Q: What does r2SCAN give for a neutral vacancy on the Nb sublattice in Ba2AlNbO6 (barium aluminum niobium oxide) (Fm-3m) (Nb-rich)?
A: The unrelaxed defect formation energy is 18.59 eV and the change in net magnetisation is 1 Bohr magnetons.